First-principles data

formula & symmetry & system & lab value & functional & remark & result \\
\hline
Zn3Se2Te & Imm2 & - & - & WC & - & lowest zone-centre optic mode frequency (negative when imaginary) 52.37 1/cm \\
ordered Pd7In0.5Ga0.5 & P4/mmm & - & - & DFT (r2SCAN) & - & interband part of Im ε(ω) at a photon energy of 3 eV 10; interband part of Im ε(ω) at a photon energy of 5 eV 5.6 \\
Zr6CI12 & R-3 & - & - & r2SCAN+rVV10 & - & formation energy -1.11 eV per atom \\
MgCoIrSn & F-43m & - & - & DFT-PBEsol & - & lowest zone-centre optic mode frequency (negative when imaginary) 152.4 1/cm \\
TiWP & Pmmn & - & - & HSE03 & - & theoretical electronic band gap 0.00 eV \\
In2CrTeO8 & Cmmm & (010) face, 3.4 Å thick & - & DFT (r2SCAN) & - & net magnetization 0.17 μB/atom \\
bixbyite indium sesquioxide & - & Zn–Zn defect pair (Zn_In–Zn_In) & - & PBE0 & - & transition level ε(2-/0) measured from the VBM 2.09 eV \\
La5YN6 & C2/m & - & - & r2SCAN + spin-orbit coupling & The undoped crystal's own electrons and holes change the coefficient by 10 μV/K or more up to 10¹⁸ per cm³ at 300 K, up to 10²⁰ at 600 K and up to 10²⁰ at 900 K, and the second set's often at heavier doping and lower temperature too. Those values, of which some even have their sign reversed, hang on the gap, and on giving electrons and holes the same relaxation time. r2SCAN usually makes a gap too narrow. HSE06 gives these bands a gap of 0.74 eV & S_undoped(300 K) -254 uV/K; S_undoped(600 K) -149 uV/K; S_undoped(900 K) -122 uV/K \\
BaTi2(P2O7)2 & C2/c & - & - & r2SCAN+U & - & theoretical electronic band gap 1.81 eV \\
indium oxide hydroxide & P213 & - & - & r2SCAN + spin-orbit coupling & - & spin splitting of the valence band 5 meV; conduction-band spin splitting 0.00 meV \\
TlNp2Br8 & P-1 & - & - & r2SCAN+U & - & 6s-projected electron count per Tl site in the occupied bands 2.0; normalized first moment of the occupied Tl 6s projected density of states about EF -3.84 eV; 6p-projected electron count per Tl site in the occupied bands 0.7; 6d-projected electron count per Np site in the occupied bands 1.9; 5f-projected electron count per Np site in the occupied bands 4.0; normalized first moment of the occupied Np 5f projected density of states about EF -1.11 eV \\
Li5SbS4Cl2 & Amm2 & - & - & DFT (r2SCAN) & - & Cl NQCC (absolute value) 2.73 MHz; highest pure quadrupole resonance frequency of chlorine 1.48 MHz \\
ScHfRh & P4/nmm & - & - & DFT (r2SCAN) & - & N(EF) including spin-orbit coupling 0.61 per eV per atom; cohesive energy per atom with spin-orbit coupling (SOC) 5.75 eV per atom \\
Y2AgSn & Fm-3m & - & - & vdW-DF-cx & - & c44 42.59 GPa; isotropic Poisson ratio (VRH) 0.334; polycrystalline longitudinal elastic wave velocity vl 4.029 km/s; polycrystalline shear wave velocity 2.014 km/s; Debye temperature from elastic constants 232.0 K \\
hilgardite-1A (Ca2B5O9Cl·H2O) & P1 & - & refractive index = 1.636 (parahilgardite, at 589 nm, single listed value) & DFT (r2SCAN) & - & ion-clamped dielectric constant 2.74; ionic dielectric constant 5.54; real part of the refractive index 1.66; optical birefringence 0.048; reflectance R (hν < Eg) 0.061; optical polarizability 18.0 Å³ per formula unit \\
Sc2Mg2PtCuZn2 & P-4m2 & - & - & DFT (r2SCAN) & - & λ_dip (reflectance) 450 nm; reflectivity at the dip wavelength 36 % \\
LaY2Ir2PtZn3 & Amm2 & 193Ir Mössbauer parameters & - & DFT (r2SCAN) & - & isomer shift at Ir nuclei with respect to a metallic Ir absorber 2.11 mm/s \\
C2Cl4F2 & Pnma & - & - & r2SCAN+D4 & - & formation energy -0.77 eV per atom \\
BaCaAu2Ge2 & P-3m1 & - & - & DFT (r2SCAN) & - & absorptive part ε2 of the interband dielectric function averaged from 800 to 2500 nm 18 \\
LaCdAsO & P4/nmm & - & - & DFT (r2SCAN) & - & in-plane electron effective mass m*ab 0.55 m_e; electron m* (∥ c) 0.51 m_e \\
Cu3MgNi4O12 & Im-3 & - & - & r2SCAN+U & - & plasma energy 2.58 eV; RMS Fermi velocity 3.61 ×10⁵ m/s; interconnect figure of merit ρλ 27.4 ×10⁻¹⁶ Ω m²; spin polarization P of the electric current 100 % \\
HfCuSi & I4/mmm & - & - & DFT (r2SCAN) & - & DOS at EF 0.28 per eV per atom \\
Sc4Sb2AsTe & P2/m & - & - & DFT (r2SCAN) & metallic, and in good metals electrons carry most of the heat & K/μ 1.59; longitudinal speed of sound 5.05 km/s; transverse elastic wave velocity vt 2.95 km/s; vm 3.28 km/s; Debye temperature 337 K; theoretical minimum κL 0.73 W m-1 K-1 \\
MnNbO4 & C2/m & - & - & r2SCAN+U & - & Nb NQCC (absolute value) 16.9 MHz; highest pure quadrupole resonance frequency of niobium 2.81 MHz \\
SiC (111)B (F-43m)/MoTe2 (0001) (P63/mmc) heterojunction & - & - & - & r2SCAN+rVV10 with HSE06 band edges & - & VBO (SiC relative to MoTe2) -0.0564 eV; CBO (SiC relative to MoTe2) 0.959 eV \\
VNiPd6 & P4/mmm & - & - & r2SCAN + spin-orbit coupling & - & local orbital moment on Ni for spin quantisation along the c axis 0.082 μ_B; orbital contribution to the Ni magnetic moment with spins oriented along the a axis 0.098 μ_B \\
La4RhPd3 & Pmm2 & - & - & DFT (r2SCAN) & - & incompressibility 73 GPa \\
Li2Y3CoC3 & P42/mmc & - & - & DFT (r2SCAN) & - & maximum on-site magnetic moment 1.40 μ_B; magnetic polarization J 0.00 T; absolute DOS spin polarization at EF 0.00 %; energy of the lowest non-ferromagnetic order relative to the ferromagnetic state -195 meV per magnetic atom \\
Hf4TiS6Se4 & P3m1 & [1-100] axis strained uniaxially by +0.5% & - & rVV10 & - & strain energy Es 0.126 meV/atom; uniaxial stress (tension positive) 0.547 GPa \\
TeS2 & C2 & - & - & r2SCAN+rVV10 & - & elastic modulus c46 -9.4 GPa \\
La2Cu4GaSn3 & P-4m2 & 119Sn Mössbauer spectrum & - & DFT (r2SCAN) & - & average isomer shift relative to CaSnO3 or SnO2 1.75 mm/s \\
Hf4InC2Se & P-6m2 & - & - & DFT (r2SCAN) & - & unscreened plasma energy of the conduction electrons 3.22 eV; minimum unscreened plasma energy over polarizations 2.00 eV; lowest plasmon energy 19.24 eV; solar absorptivity of the opaque material 48 %; luminous transmittance T_lum for a 10 nm thin film 29 %; hyperbolic window width 0.00 eV \\